La2Cu2Al3 [C2/m] by r2SCAN meta-GGA → B0 77 GPa